| Formula | Symmetry | System | Functional | Remark | Result |
|---|---|---|---|---|---|
| triclinic Ge8Se7S | P-1 | - | r²SCAN+SOC | The undoped crystal's own electrons and holes change the coefficient by 10 μV/K or more up to 10¹⁸ per cm³ at 900 K, and the second set's often at heavier doping and lower temperature too. Those values hang on the gap, and on giving electrons and holes the same relaxation time. r2SCAN usually makes a gap too narrow. HSE06 gives these bands a gap of 1.39 eV | intrinsic charge-carrier density (ni, 600 K) 2.5e+15 per cm³; intrinsic charge-carrier density (ni, 900 K) 1.9e+17 per cm³ |
| tetragonal Ti2Fe2RhIrAl2 | P-4m2 | - | r2SCAN | - | ΔEf -0.76 eV atom⁻¹ |
| orthorhombic AcNp2F11 | Ibam | - | r²SCAN+U | - | average QTAIM atomic volume of Ac 21.2 Å³; average QTAIM atomic volume of Np 16.2 Å³; average QTAIM atomic volume of F 16.4 Å³ |
| cubic Hg3ZnS4 | P-43m | - | PET-OMAD-S (machine-learned potential) | - | mean atomic volume 23.6 Å³/atom |
| cubic ScAu2Zn | Fm-3m | yttrium on the scandium site, 1 of 8 replaced | SG4 | - | substitution energy E_sub 0.06 eV |
| Pnma SrZrO3(001), distorted by relaxation, on Im-3m Nb(110) | - | - | r²SCAN+rVV10 | it rests on a soft mode; an idealized interface; this method failed its lab check | ion-relaxed inverse interfacial capacitance Ci⁻¹ -0.3 m²/F; additional equivalent oxide thickness (EOT) including ionic relaxation -0.1 angstrom |
| ZrTaN3 | Pnma | - | r2SCAN | - | avg. Bader charge (Zr) 2.34 e; avg. Bader charge (Ta) 2.60 e; avg. Bader charge (N) -1.65 e |
| orthorhombic K3Cu2O4 | Cmcm | - | HSE06 | - | computed minimum direct energy gap 2.19 eV |
| cubic Ra2LaIrO6 | Fm-3m | - | r2SCAN | - | absorption cross section per unit volume of a small sphere in water from 400 to 700 nm 8.2 μm²/μm³; absorption cross section per unit volume of a small sphere in water from 700 to 1350 nm 0.56 μm²/μm³ |
| trigonal Cs2LiRuI6 | P-3m1 | - | r²SCAN+rVV10 | - | largest magnetic moment from the spin density integrated over an atomic sphere 0.82 Bohr magnetons |
| Cs2PbF8 | C2/m | - | r2SCAN | - | distance to the convex hull 60 meV per atom; cohesive energy of the solid 3.14 eV atom⁻¹; ρ 3.31 g/cm³; E_form (SOC) -2.095 eV atom⁻¹ |
| monoclinic CsRb2K2ReO6 | C2/m | - | r2SCAN | - | computed direct band gap with SOC 2.71 eV |